## Hf₃N₆Na₂Zr (space group #8)
optB88-vdW results
remark: doubtful: it includes the strain energy of another functional's geometry
ΔH_mix relative to NaHf₂N₃ (P-3m1) and NaZr₂N₃ (P-3m1): 1.034 meV/atom